CsCdVBr6 (C2) by r2SCAN+U+rVV10 → distance to the convex hull 63 meV per atom, density 3.91 g/cm3